Calculated properties

| Formula | Space group | Theory | HSE06 bulk modulus [GPa] | Shear modulus (HSE06) [GPa] | HSE06 Young's modulus [GPa] |
|---|---|---|---|---|---|
| Lu3Be2Si3 | Cmcm | hybrid DFT (HSE06) | 97 | 73 | 175 |